C14H14CdCl2N2O4 [#2] | r2SCAN+rVV10 | elastic constant (C45): 4.1 GPa | elastic constant (C46): -2.7 GPa | elastic constant (C56): -1.8 GPa
TiNbGe2Si2 [F222] | r2SCAN+SOC | density of states within about 0.2 eV of the Fermi level: 0.268 states/eV per atom